Formula	Symmetry	Case	Theory	net magnetic moment of the simulation cell (spin only) [μ_B]	Largest on-site spin moment [μ_B]
Mg<sub>2</sub>Sn<sub>2</sub>P<sub>3</sub>As	C2	silicon dopant on a phosphorus site (site 1 of 2), 1 in every 12 substituted	BEEF-vdW	0.999	0.202
anorpiment (As<sub>2</sub>S<sub>3</sub>)	P-1	antimony dopant on a sulfur site (site 5 of 6), 1 in every 24 substituted	r2SCAN+D3(BJ)	1	0.384